DFT results

formula	space group	theory	remark	result
iron silicide (Fe3Si4)	No. 139	PET-OMat-S (machine-learned potential)	-	energy of formation -0.33 eV per atom
Be2Cm2GeO7	No. 113	r2SCAN	-	distance to the next valence band of its spin 0.04 eV
IGZO glass (In:Ga:Zn = 73:18:9)	-	r²SCAN with HSE06's shift	a learned potential made the glass	refractive index at 633 nm 2.105
CaSc4Rh5	P4/mmm	isotropic Eliashberg theory in r²SCAN	-	superconducting temperature by isotropic Eliashberg theory in r2SCAN, with any correction for spin-orbit coupling 0.0 K
Sr3Te2Se	Immm	r²SCAN+rVV10	-	energy of formation -2.14 eV per atom
copper manganese iron sulfide (CuMnFeS4)	No. 91	r2SCAN	-	nearest neighbours (Cu–S) 2.25 Å; nearest neighbours (Mn–S) 2.35 Å; nearest neighbours (Fe–S) 2.39 Å
intermetallic Y2Zn17	No. 166	r2SCAN	-	nearest neighbours (Zn–Zn) 2.52 Å; nearest neighbours (Y–Zn) 3.06 Å
Ga3AlSb2As2	No. 42	PET-OMat-S (machine-learned potential)	-	bulk modulus 52 GPa